r2SCAN+rVV10 gives C19H16N2OS in P1 a 2p orbital population per C atom (occupied states) of 2.8, a carbon 2p band centre (filled states only, valence band top at zero) of -5.03 eV, a 1s orbital population per H atom (occupied states) of 0.7, a hydrogen 1s band centre (filled states only, valence band top at zero) of -6.00 eV, a 2p orbital population per O atom (occupied states) of 4.7 and an oxygen 2p band centre (filled states only, valence band top at zero) of -3.98 eV.
DFT (r2SCAN) gives the 121Sb Mössbauer resonance in Ta₅Ga₂Sb in Fmmm, #69 an isomer shift at Sb nuclei (InSb standard) of 3.00 mm/s, an electric quadrupole interaction parameter eQV_zz for antimony of -5.59 mm/s, a zz component of the Sb electric-field-gradient tensor in its principal axis system of 12.7 ×10²¹ V/m² and a quadrupole asymmetry parameter for antimony of 0.44.
DFT (r2SCAN) gives Y₄Fe₃C₅ in C2/m, #12 a ⟨q_Bader⟩(Y) of 1.73 e, a ⟨q_Bader⟩(Fe) of -0.15 e and a ⟨q_Bader⟩(C) of -1.30 e.
DFT (r2SCAN) gives K3Na(SO4)2 in P-3m1 a formation enthalpy of -2.03 eV atom⁻¹.
DFT (r2SCAN) gives a dilute solid solution of ruthenium in RuRh₁₆Pt₇ in Cm, #8 an enthalpy of solution of the dopant of -0.04 eV, an enthalpy of solution of the dopant at saturation of 0.05 eV, a change in supercell volume induced by a single dopant atom of -1.8 Å^3 and an Eb (solute–vacancy) of -0.10 eV.
DFT (r2SCAN) gives Co₈MnS₈ in Fm3̄m, #225 a density ρ of 5.18 g/cc.
hybrid DFT (HSE06) predicts that alluaudite-like AgNi₃(HPO₄)₂(PO₄) has a calculated smallest valence-to-conduction band separation at the same k-point of 4.76 eV.
r2SCAN+rVV10 gives Ni(001) on Sr-ended SrHfO3(010) (orthorhombic perovskite structure) an interfacial distance of 2.28 angstrom.
r2SCAN + SOC predicts that Sr₂MnPdO₆ in R3̄, #148 has a μ₀M_spin of 0.30 T.
DFT (r2SCAN) predicts that ErNi₉In₂ in P4/mbm, #127 has a 5d orbital population per Er atom (occupied states) of 2.3, an occupied Er 5d band center relative to the Fermi level of -2.86 eV, a 3d orbital population per Ni atom (occupied states) of 8.8, an occupied Ni 3d band center relative to the Fermi level of -2.13 eV, a 5s orbital population per In atom (occupied states) of 1.2 and an occupied In 5s band center relative to the Fermi level of -6.85 eV.
HSE06 + SOC predicts that Ga4AlSb5 in R3m has an intrinsic Seebeck coefficient along the a axis at 600 K of -446 uV/K, an intrinsic Seebeck coefficient along the a axis at 900 K of -311 uV/K, a Seebeck coefficient Sc of the undoped material at 600 K of -275 uV/K and a Seebeck coefficient Sc of the undoped material at 900 K of -199 uV/K.
r2SCAN+rVV10 gives Y6AuSb2 in P-62m a DOS at the Fermi level of 0.60 per eV per atom.
DFT (r2SCAN) predicts that a (0001)-oriented surface of Ba₃Lu₄O₉ in R32, #155 (top layer Lu, then 3 O) has an outward relaxation of surface Lu atoms relative to the slab center of -0.38 angstrom.
Stillinger-Weber (force field) predicts that Cd₅HgS₅Se in P3m1, #156 (remark: without LO-TO splitting) has a highest Γ-point phonon frequency of 379 cm^-1.
DFT (r2SCAN) gives La₂MnIr₄As₃ in P4̄m2, #115 a N(EF) including spin-orbit coupling of 0.48 per eV per atom.
BEEF-vdW gives Ti₄SbN₂S in P6̄m2, #187 a formation enthalpy of -1.27 eV atom⁻¹.
r2SCAN+rVV10 with HSE06 band edges predicts that a vacant silver site in BaAg₂SnSeS₃ in P1, #1 (site 1a at 0 0 0, in the growth that favours it most) has a defect formation energy of the 0 charge state for EF at the valence band edge of 0.26 eV and a defect formation energy of the -1 charge state for EF at the valence band edge of 0.30 eV.
DFT (r2SCAN) gives Ta₂W₃ in P4/mmm, #123 a N(EF) including spin-orbit coupling of 0.54 per eV per atom and a cohesive energy with SOC of 7.67 eV atom⁻¹.
DFT (r2SCAN) gives CaInF₃ in R3m, #160 an average vibrational frequency of the calcium atoms of 229 cm^-1, an average vibrational frequency of the indium atoms of 81 cm^-1 and an average vibrational frequency of the fluorine atoms of 222 cm^-1.
DFT (r2SCAN) gives LiAmF₄ in I4₁/a, #88 an Am spin moment magnitude (with SOC) of 5.30 Bohr magnetons.
DFT (r2SCAN) predicts that La₂YMg₃ in P4/mmm, #123 has a calculated energy gap of 0.00 eV.
DFT (r2SCAN) predicts that MgZnGa₁₄ in Cmmm, #65 has a spectral reflectance R(λ) at 450 nm of 93 %, a spectral reflectance R(λ) at 550 nm of 93 %, a spectral reflectance R(λ) at 633 nm of 93 % and a spectral reflectance R(λ) at 650 nm of 93 %.
DFT (r2SCAN) predicts that gunningite (ZnSO₄·H₂O) has a C44 of 26.6 GPa, a C55 of 37.8 GPa, a C66 of 24.5 GPa, a C15 of -26.2 GPa, a C25 of -9.2 GPa and a C35 of -8.6 GPa.
v2-sregTM predicts that VRuIrGa in F-43m (at 3 GPa) has a magnetic moment of 0.25 μB per atom.
DFT (r2SCAN) predicts that Mg₃Pd₂Sn in P4/mmm, #123 has a spectral reflectance R(λ) at 450 nm of 69 %, a spectral reflectance R(λ) at 550 nm of 78 %, a spectral reflectance R(λ) at 633 nm of 81 % and a spectral reflectance R(λ) at 650 nm of 80 %.
DFT (r2SCAN) gives V₈Ga in R3̄, #148 a shear modulus G of 52 GPa and a Young modulus of 140 GPa.
r2SCAN+rVV10 predicts that a BiI₃/MoSe₂ van der Waals heterostructure has an interlayer binding energy of 12.1 meV/Å^2, an interlayer distance of 3.66 angstrom and an interfacial dipole of -0.0453 eV.
r2SCAN+rVV10 predicts that the La(111)–TaN(001) (rock salt type) interface (remark: this method failed its lab check) has a Young's contact angle of 0 degrees.
DFT (r2SCAN) predicts that La₂InSn₅ in Pbam, #55 has a Fermi-level DOS projected onto La 5d orbitals (per eV per La atom) of 0.38, a Fermi-level DOS projected onto La 4f orbitals (per eV per La atom) of 0.19, a Fermi-level DOS projected onto In 5s orbitals (per eV per In atom) of 0.068, a Fermi-level DOS projected onto In 5p orbitals (per eV per In atom) of 0.29, a Fermi-level DOS projected onto Sn 5s orbitals (per eV per Sn atom) of 0.060 and a Fermi-level DOS projected onto Sn 5p orbitals (per eV per Sn atom) of 0.36.
DFT (r2SCAN) predicts that MgRuGe₂ in Cmcm, #63 has a calculated energy gap of 0.00 eV.
DFT (r2SCAN) gives Ca₂PtAu in Amm2, #38 a Pt–Au nearest-neighbor distance of 2.80 angstrom, a Ca–Pt nearest-neighbor distance of 3.01 angstrom and a Ca–Au nearest-neighbor distance of 3.04 angstrom.
DFT-PBEsol predicts that NbNiSi in P6₃mc, #186 (remark: without LO-TO splitting) has a highest Γ-point phonon frequency of 380 cm^-1.